According to PET-OMat-S (machine-learned potential), the (010) surface of Ba3MoO6 [C2/m] (12.1 Å film) (remark: doubtful: the cells may differ in a second way, such as a distortion that only some of them made, so their differences needn't come from the stated change) has a surface energy of 0.56 J/m2.